Computed values

Within DFT-r2SCAN, rhombohedral GaZr$_2$C (No. 160) (remark: metallic, and in good metals electrons carry most of the heat) is found to have an electronic thermal conductivity at 300 K from the Wiedemann–Franz law (PBEsol) of 26 W/m-K, a bulk-to-shear modulus ratio of 1.50, a longitudinal acoustic velocity of 6.23 km/s, a v$_t$ of 3.70 km/s, an average elastic wave velocity v$_m$ of 4.10 km/s, a Debye temperature of 474 K and a lower limit of lattice thermal conductivity of 1.1 W/m-K.
Within r²SCAN+rVV10 with HSE06 band edges, As replacing Se in tetragonal SiSe$_2$ (No. 122) (in the growth regime where the defect forms most readily) is found to have an E$_f$(q = +1, E$_F$ = E$_{VBM}$) of 0.74 eV, an E$_f$(q = 0, E$_F$ = E$_{VBM}$) of 1.04 eV and an E$_f$(q = -1, E$_F$ = E$_{VBM}$) of 2.58 eV.
LuMoO3 (Pnma) was studied in r²SCAN+U, where its formation enthalpy equals -2.92 eV atom⁻¹.
Within DFT-HSE06, LiHf2Co2CuSn2 (R3m) is found to have a theoretical E$_{gap}$ of 0.79 eV.
Within DFT-r2SCAN, orthorhombic CrV$_{12}$Si$_3$ (No. 47) is found to have a net spin moment of 0.06 μB per atom.
Within r²SCAN+U, Pm3FeO6 (Cmc21) is found to have an iron electric field gradient (V$_{zz}$) of -4.84 ×10²¹ V/m² and an iron electric field gradient (EFG) asymmetry parameter of 0.21.
tetragonal Al$_4$Li$_3$Sr$_2$Si (No. 115) (at the lattice parameters of Sr$_2$Zn$_3$Al$_4$Si) was studied in mBEEF, where its mean density of states in a window of roughly ±0.2 eV centred on E$_F$ equals 0.388 states/eV per atom.
Within DFT-r2SCAN, tetragonal Ir$_5$Zr$_2$MgB$_2$ (No. 127) is found to have a bare conduction-electron plasma energy E$_p$ of 3.39 eV, a lowest of the three principal unscreened plasma energies of 0.92 eV, a lowest bulk plasmon energy of 22.08 eV, an α$_s$ (opaque sample) of 47 %, a visible light transmission (VLT) through a 10 nm film of 18 % and a spectral width of the indefinite-permittivity range of 0.43 eV.
Within DFT-HSE06, rhombohedral ZnMg$_3$Si$_2$O$_8$ (No. 166) is found to have a theoretical E$_{gap}$ of 5.74 eV.
monoclinic Ga$_2$In$_2$Ag$_7$ (No. 12) was studied in DFT-r2SCAN, where its bare conduction-electron plasma energy E$_p$ equals 5.69 eV, its lowest of the three principal unscreened plasma energies equals 5.29 eV, its lowest bulk plasmon energy equals 9.83 eV, its −Re(ε)/Im(ε) at a wavelength of 633 nm equals 1.0, its α$_s$ (opaque sample) equals 23 % and its visible light transmission (VLT) through a 10 nm film equals 20 %.
Within r²SCAN+SOC, hole-type charge carriers in orthorhombic BiAgSCl$_2$ (No. 63) (remark: The undoped crystal's own electrons and holes change the coefficient by 10 μV/K or more up to 10¹⁹ per cm³ at 900 K, and the second set's often at heavier doping and lower temperature too. Those values hang on the gap, and on giving electrons and holes the same relaxation time. r2SCAN usually makes a gap too narrow. HSE06 gives these bands a gap of 1.55 eV) is found to have a thermoelectric power at 600 K and a carrier density of 1e+18 cm⁻³ of 702 μV/K, a thermoelectric power at 600 K and a carrier density of 1e+19 cm⁻³ of 505 μV/K, a thermoelectric power at 600 K and a carrier density of 1e+20 cm⁻³ of 313 μV/K and a thermoelectric power at 600 K and a carrier density of 1e+21 cm⁻³ of 142 μV/K.
PuI2Cl (Immm) was studied in r²SCAN+rVV10, where its b-axis hole effective mass equals 5.0 m_0 and its hole mass along the a-axis equals 19 m_0.